Calculated properties

When interstitial Se in Sc2Se3 [Fddd] (in the growth that favours it most) is calculated with r2SCAN with HSE06 band edges (remark: further charges may be stable), the formation energy with the Fermi level at midgap is 1.57 eV.

When Cl_S in AuPS4 [P-1, #2] (site 2i at 0.33 0.97 0.83, in the growth that favours it most) is calculated with r2SCAN+rVV10 with HSE06 band edges, the formation energy with the Fermi level at midgap is 1.01 eV.

We ran r2SCAN with HSE06 band edges on C on N's site in Mg3WN4 [Pmn21] (site 4b at 0.23 0.68 0.6, in the growth that favours it most) and found that its formation energy with the Fermi level at midgap is 1.79 eV.

When Al_Sn in strontium gold tin selenide SrAu2SnSe4 [I222, #23] (in the growth that favours it most) is calculated with r2SCAN+rVV10 with HSE06 band edges, the formation energy with the Fermi level at midgap is -0.22 eV.

We ran r2SCAN with HSE06 band edges on V_S in ordered Mg0.5Zn0.5S [Pmc2_1, #26] (site 2a at 0 0.17 0.39, in the growth that favours it most) and found that its formation energy with the Fermi level at midgap is 2.01 eV.

When La_Sr in strontium lanthanum indium oxide SrLaInO4 [Pca2_1, #29] (in the growth that favours it most) is calculated with r2SCAN with HSE06 band edges, the formation energy with the Fermi level at midgap is -0.47 eV.

We ran r2SCAN with HSE06 band edges on F on O's site in Zn3O(SO4)2 [P21/m] (site 2e at 0.13 0.25 0.01, in the growth that favours it most) and found that its formation energy with the Fermi level at midgap is 0.90 eV.

When Sn_Bi in ErBi2O4Cl [P4/mmm, #123] (in the growth that favours it most) is calculated with r2SCAN with HSE06 band edges, the formation energy with the Fermi level at midgap is 1.20 eV.

We ran r2SCAN with HSE06 band edges on H_i in arsenic anhydride [P4_12_12, #92] (in equilibrium with the phases into which the crystal would decompose) (remark: further charges may be stable) and found that its formation energy with the Fermi level at midgap is 0.07 eV.

When In_Sn in Al2Sn(BO3)2F2 [I4_1/amd, #141] (in the growth that favours it most) is calculated with r2SCAN with HSE06 band edges, the formation energy with the Fermi level at midgap is 1.22 eV.

We ran r2SCAN with HSE06 band edges on V_Zn in magnesium zinc oxide Mg2ZnO3 [Cmc2_1, #36] (in the growth that favours it most) and found that its formation energy with the Fermi level at midgap is 3.68 eV.

We ran r2SCAN with HSE06 band edges on La on Sr's site in Sr3GeO5 [P4/ncc] (site 4c at 0.25 0.25 -0.01, in the growth that favours it most) and found that its formation energy with the Fermi level at midgap is -0.21 eV.

We ran r2SCAN+rVV10 with HSE06 band edges on interstitial Sc in Sc2TeSe2 [Immm] (in the growth that favours it most) (remark: further charges may be stable) and found that its formation energy with the Fermi level at midgap is -0.25 eV.

We ran r2SCAN with HSE06 band edges on N_S in ordered Cd0.5Zn0.5S [P-4m2, #115] (in the growth that favours it most) and found that its formation energy with the Fermi level at midgap is 2.55 eV.

We ran r2SCAN+rVV10 with HSE06 band edges on Nb vacancy in Nb2S9 [P-1] (site 2i at 0.41 0.4 0.36, in the growth that favours it most) (remark: further charges may be stable; From another starting structure this defect rearranged the whole cell, so a lower form exists, its energies are upper limits, and its levels may be wrong) and found that its formation energy with the Fermi level at midgap is 1.17 eV.

When Zn on Cd's site in CdZnSe2 [P-4m2] (in the growth that favours it most) is calculated with r2SCAN+rVV10 with HSE06 band edges, the formation energy with the Fermi level at midgap is 0.00 eV.

We ran r2SCAN with HSE06 band edges on interstitial S in Mg3SeS2 [Immm] (in the growth that favours it most) and found that its formation energy with the Fermi level at midgap is 2.42 eV.

We ran r2SCAN+rVV10 with HSE06 band edges on F on Te's site in CuGa3As2Te2 [P-4m2] (in the growth that favours it most) (remark: further charges may be stable) and found that its formation energy with the Fermi level at midgap is 2.09 eV.

We ran r2SCAN with HSE06 band edges on C_N in BaSi2O2N2 [Pbcn, #60] (in the growth that favours it most) and found that its formation energy with the Fermi level at midgap is 2.15 eV.

We ran r2SCAN with HSE06 band edges on Sn_In in scandium indium oxide Sc4In2O9 [P-3c1, #165] (in the growth that favours it most) and found that its formation energy with the Fermi level at midgap is -0.51 eV.

When V_Te in magnesium mercury telluride MgHg2Te3 [Cmc2_1, #36] (site 8b at 0.16 0.33 0.87, in the growth that favours it most) is calculated with r2SCAN+rVV10 with HSE06 band edges (remark: further charges may be stable), the formation energy with the Fermi level at midgap is 1.31 eV.

We ran r2SCAN with HSE06 band edges on Li_i in magnesium selenate [Cmcm, #63] (in equilibrium with the phases into which the crystal would decompose) (remark: further charges may be stable) and found that its formation energy with the Fermi level at midgap is 0.51 eV.

When Ca vacancy in Ca9CdO10 [C2/m] (site 2a at 0 0 0, in the growth that favours it most) is calculated with r2SCAN with HSE06 band edges, the formation energy with the Fermi level at midgap is 0.65 eV.

When Y_As in zircon-type yttrium orthoarsenate [I4_1/amd, #141] (in the growth that favours it most) is calculated with r2SCAN with HSE06 band edges, the formation energy with the Fermi level at midgap is 4.16 eV.